orthorhombic Cu2 Sc2 Zn1 in Immm, #71 | r²SCAN | bulk modulus 97 GPa
monoclinic C₅H₄ClIN₄O in P2₁/c, #14 | r²SCAN+rVV10 | electrons per atom (filled shells, N 2p) 3.6 | band centre from the valence band top (filled shells, N 2p) -4.73 eV | electrons per atom (filled shells, I 5p) 4.8 | band centre from the valence band top (filled shells, I 5p) -1.50 eV | electrons per atom (filled shells, Cl 3p) 5.0 | band centre from the valence band top (filled shells, Cl 3p) -3.41 eV
tetragonal Fe2 Pt1 in I4₁/amd, #141 | r²SCAN | site moments (Pt) 0.38 μB
trigonal H1 Mg1 P1 Ra1 in P3m1, #156, (0001) biaxial strain, ε = +1% | r²SCAN (remark: without LO-TO splitting) | highest zone-center phonon frequency 1027 cm-1
tetragonal N2 Rh1 Sr2 in I4/mmm, #139 | r²SCAN | mean Bader charge (Sr) 1.46 e | mean Bader charge (Rh) 0.00 e | mean Bader charge (N) -1.46 e
monoclinic BaCl₂·2H₂O in P2₁/c, #14, CB electrons | HSE06+SOC | Seebeck coefficient at 600 K (doping 1e+18 per cm³) -467 μV/K | Seebeck coefficient at 600 K (doping 1e+19 per cm³) -272 μV/K | Seebeck coefficient at 600 K (doping 1e+20 per cm³) -105 μV/K
CuAu-I ordered In₀.₅Ga₀.₅As in P-4m2, #115, substitutional tin impurity at the indium site, growth conditions most conducive to defect formation | r²SCAN+rVV10 with HSE06 band edges | formation energy with Fermi level at valence band top (charge +1) -0.46 eV | formation energy with Fermi level at valence band top (charge 0) 0.24 eV
Sb4Se3 in R-3m | r²SCAN+rVV10 | elastic constant (C11) 89.4 GPa | elastic constant (C12) 30.3 GPa | elastic constant (C13) 23.6 GPa | elastic constant (C33) 32.2 GPa | elastic constant (C44) 23.4 GPa | elastic constant (C14) -11.9 GPa
tetragonal Fe1 Pt1 Sb2 Zr2 in I-42d, #122 | r²SCAN | electron density of states mass 3.9 m_e | effective density of conduction states at 300 K 1.9e+20 per cm³ | distance to the next conduction band 0.00 eV | hole mass 1.6 m_e | hole density of states mass 4.4 m_e | effective density of valence states at 300 K 2.3e+20 per cm³
triclinic Ag2 Cl8 K1 Mn1 in P-1, #2 | r²SCAN+U+rVV10 | mean electron effective mass 1.40 m_e
cubic ordered ZnSe₀.₂₅S₀.₇₅ in P-43m, #215, sulfur self-interstitial, growth conditions most conducive to defect formation | r²SCAN with HSE06 band edges | formation energy with Fermi level at valence band top (charge +3) 2.73 eV | formation energy with Fermi level at valence band top (charge +2) 1.82 eV | formation energy with Fermi level at valence band top (charge +1) 1.77 eV | formation energy with Fermi level at valence band top (charge 0) 2.26 eV | formation energy with Fermi level at valence band top (charge -1) 5.67 eV | formation energy with Fermi level at valence band top (charge -2) 7.83 eV
Si₀.₅₅Ge₀.₁₉Nb₀.₁₅Ga₀.₁₁O₂.₀₂ glass | r²SCAN+rVV10 (remark: a learned potential made the glass) | harmonic heat capacity (500 K) 0.743 J/(g K) | harmonic heat capacity (600 K) 0.784 J/(g K)